Simulation summary

## tetragonal Co$_{4}$Al$_{3}$Si in P4/mmm
DFT (r2SCAN) results
modulus of rigidity (G): 123 GPa
Young's modulus: 308 GPa
Poisson ratio: 0.25
density: 6.45 g/cm^3
bulk modulus −V(∂P/∂V): 202 GPa
elastic anisotropy (universal index): 0.35